r2SCAN meta-GGA run on Ta₂NiRuSn₂ [I-42d, tetragonal] finished: electron mass (in the ab plane) = 0.62 m_e, electron mass (along c) = 1.3 m_e
r2SCAN meta-GGA run on AuIrS₂ [R-3m, rhombohedral], at T = 300 K finished: frequency below which heat is carried (50%) = 62 cm-1, frequency below which heat is carried (90%) = 134 cm-1
r²SCAN+SOC run on Pb2AuI7 [P-1] (remark: The undoped crystal's own electrons and holes change the coefficient by 10 μV/K or more up to 10¹⁸ per cm³ at 600 K and up to 10¹⁹ at 900 K, and the second set's often at heavier doping and lower temperature too. Those values, of which some even have their sign reversed, hang on the gap, and on giving electrons and holes the same relaxation time. r2SCAN usually makes a gap too narrow. HSE06 gives these bands a gap of 1.29 eV) finished: undoped Seebeck coefficient (best conducting, 600 K) = -675 μV/K, undoped Seebeck coefficient (best conducting, 900 K) = -482 μV/K, undoped Seebeck coefficient (second, 600 K) = 466 μV/K, undoped Seebeck coefficient (second, 900 K) = 368 μV/K, undoped Seebeck coefficient (third, 600 K) = 705 μV/K, undoped Seebeck coefficient (third, 900 K) = 548 μV/K
HSE06 hybrid DFT run on C10H18Cu2N4O10 [P-1] finished: theoretical band gap = 3.89 eV
r²SCAN with HSE06 band edges run on Ba₂Mg(BO₃)₂ [R-3m, rhombohedral], potassium substitutional on barium (remark: further charges may be stable) finished: unpaired electrons (charge 0) = 1, unpaired electrons (charge -1) = 0.00
r²SCAN with HSE06 band edges run on BaSi(PO₄)₂ [C2/m, monoclinic], carbon substitutional on oxygen, Wyckoff 8j, x = 0.02, y = 0.25, z = 0.33 (remark: further charges may be stable) finished: unpaired electrons (charge +4) = 0.00, unpaired electrons (charge +2) = 0.00, unpaired electrons (charge 0) = 2, unpaired electrons (charge -1) = 1, unpaired electrons (charge -2) = 0.00
r²SCAN+U run on InGaCr₂O₆ [R3, rhombohedral] finished: bulk over shear modulus = 2.11, longitudinal sound speed = 7.59 km/s, transverse sound speed = 4.09 km/s, mean sound speed = 4.56 km/s, Debye temperature = 623 K, minimum lattice thermal conductivity = 1.8 W/(m K)
RPA+ on r²SCAN's orbitals run on SrTiO3, Ti migration by the vacancy mechanism, tetragonal, charge -4 (remark: The elastic band doubled back on itself, so its highest point may not be the hop's lowest saddle; not checked against measurements) finished: migration barrier (one hop, over the second shortest distance, 3.91 Å) = 5.29 eV
r²SCAN+rVV10 with HSE06 band edges run on bismuth diselenide [C2/m, monoclinic], antimony substitutional on selenium, 4i site at (0.39, 0, 0.93), under the growth conditions most favorable for the defect (remark: further charges may be stable) finished: formation energy with Fermi level in mid gap = 1.63 eV
r2SCAN meta-GGA run on Sc₁₀In₃Sb₃ [P-62m, hexagonal] finished: net moment = 0.08 μB per atom
r²SCAN+rVV10 run on bilayer CaPSe3 (remark: this method failed a lab check: work of separation) finished: work of separation = 0.218 J/m²
r2SCAN meta-GGA run on Li2SrRu2O7 [I4/mmm] finished: largest spin moment within a sphere = 1.28 μB
r²SCAN+rVV10 run on C6H4CuN6O2 [P21/m] finished: energy above hull = 302 meV/atom, cohesive energy = 5.03 eV/atom, density = 1.95 g/cm³
r2SCAN meta-GGA run on LaMg₄Ru [Pmma, orthorhombic] finished: colour CIELAB (L*) = 80, colour CIELAB (a*) = 0.00, colour CIELAB (b*) = 1, colour CIELAB (C*) = 1
r²SCAN+D3(BJ) run on C₂₀H₈S₂ [P2₁/c, monoclinic] finished: lowest optical phonon at the zone centre (negative if imaginary) = 32.30 cm⁻¹
DFT-LDA run on Rb2Sb2SSe3 [P1] finished: volume = 32.5 Å³ per atom
HSE06 hybrid DFT run on Zn₈Sc₁₅RhO₃₂ [R-3m, rhombohedral] finished: energy of formation = -2.96 eV per atom
DFT (PBEsol) run on Al₅P₂As₂Sb [I-4m2, tetragonal] (remark: doubtful) finished: mean electronic relative permittivity = 9.624, mean lattice thermal conductivity at 300 K = 28.48 W/(m K), lattice thermal conductivity across the c axis at 300 K = 34.50 W/(m K), mean lattice thermal conductivity at 300 K with a single isotope of each element = 28.72 W/(m K), long-wavelength refractive index (mean over directions) = 3.102
HSEsol run on RbLaHgBr₆ [P312, trigonal], at 1 GPa finished: theoretical band gap = 3.25 eV
GW (G₀W₀@r²SCAN) run on 14H-silicon carbide [P3m1, trigonal] finished: theoretical least direct gap = 4.25 eV, quasiparticle weight at valence top = 0.80, quasiparticle weight at conduction bottom = 0.83 [experiment: SiC (cubic, F-43m): smallest direct gap 6.0 eV (300 K)]
PBEsol+SOC run on Ba₂CuAu [Pmc2₁, orthorhombic] finished: resistivity at 300 K (a) = 60 μΩ cm, resistivity at 300 K (b) = 72 μΩ cm, resistivity at 300 K (c) = 93 μΩ cm
HSE06 hybrid DFT run on Hg2Ge2AsP3 [C2], Sb on Ge's site finished: transition level above valence band (+1/0) = 0.49 eV, transition level below conduction band (+1/0) = 0.00 eV
r²SCAN+rVV10 run on Ba₆P₂SBr₂ [C2/m, monoclinic] finished: net moment = 0.08 μB per atom
PBEsol+DMFT at 600 K with a fixed double counting run on V6Fe12Ga5Ge [Cmmm] finished: magnetic ions' share of the states at the poorer edge of the gap by DMFT, taken as 0 if there is no gap or a wide band sets it = 0.00 %, mean lasting moment of the Fe atoms by DMFT = 0.28 μB
r²SCAN+rVV10 run on Rb2MnSnS4 [I-4] finished: field gradient Vzz (S) = 13.3 ×10²¹ V/m², field gradient's asymmetry (S) = 0.10, quadrupole coupling size (S) = 22.2 MHz, highest NQR line (S) = 11.1 MHz
HSE06+SOC run on MgGaAlTe3Se [P1], electrons finished: highest power factor over relaxation time (with a coefficient of at least 100 microvolt per K, 300 K) = 4.0 ×10¹⁰ W/(m K² s), highest power factor over relaxation time (with a coefficient of at least 100 microvolt per K, 600 K) = 16 ×10¹⁰ W/(m K² s)
r2SCAN meta-GGA run on La₈Ir₄Ag [C2/m, monoclinic] finished: volume = 31.1 Å³ per atom
DD-PBE0 run on chalcopyrite copper aluminum disulfide finished: theoretical band gap = 3.03 eV [experiment: band gap 3.5 eV (chalcopyrite)]
r2SCAN meta-GGA run on Cu2GaAlSe4 [I-4] finished: bulk modulus = 71 GPa
AM05 run on KBr₂ [C2/m, monoclinic] (remark: without LO-TO splitting) finished: top optical phonon = 210 cm⁻¹
r²SCAN+rVV10 run on C₇H₈Cl₃N₄ORe [P-1, triclinic] finished: electron mass (at 5° from [101]) = 8.0 m_e, electron mass (at 29° from a) = 9.9 m_e, electron mass (at 14° from the normal to the ac plane) = 30 m_e
r2SCAN meta-GGA run on La₃PdCu₂In₃ [P-62m, hexagonal] (remark: metallic, and in good metals electrons carry most of the heat) finished: bulk over shear modulus = 2.90, longitudinal sound speed = 3.67 km/s, transverse sound speed = 1.78 km/s, mean sound speed = 2.00 km/s, Debye temperature = 207 K, minimum lattice thermal conductivity = 0.49 W/(m K)